First-principles data

| crystal | symmetry | functional | calculated energy band gap [eV] |
|---|---|---|---|
| RbLiPu$_{2}$Se$_{4}$ | Cmcm | HSE06 | 1.74 |